Calculated properties

We ran r2SCAN+rVV10 on the (311) surface of Sc2TcNi (Fm-3m) (no spin) and found that its surface energy is 1.9 J/m2.
When Y4Zr3O12 (20-1) (P-1, no. 2) is calculated with r2SCAN+rVV10, the surface energy is 1.4 J/m2.
We ran DFT (r2SCAN) on Ba2YBiO6 (11-2) (C2/m, no. 12) and found that its surface energy is 1.1 J/m2.
When NaInGeSe4 (100) (I-4, no. 82) is calculated with r2SCAN+rVV10, the surface energy is 0.5 J/m2.
When Pt2SnO6 (001) (Pm, no. 6) is calculated with DFT (r2SCAN) (remark: may be polar), the surface energy is 0.6 J/m2.
When Ca3Ga4Si2 (001) (C2/m, no. 12) (16.5 Å film) is calculated with DFT (PBEsol), the surface energy is 0.8 J/m2.
We ran r2SCAN+rVV10 on MgNiP (100) (P4/nmm, no. 129) (7.5 Å film) and found that its surface energy is 1.3 J/m2.
When FeMoF6 (0001) (P-3m1, no. 164) is calculated with r2SCAN+U (remark: may be polar), the surface energy is 0.6 J/m2.